First-principles data

| compound | space group | case | theory | E_g (HSE06 starting point for G₀W₀) [eV] |
|---|---|---|---|---|
| FeMoO₄ | C2/m, no. 12 | start: HSE06 | DFT (HSE06) | 1.48 |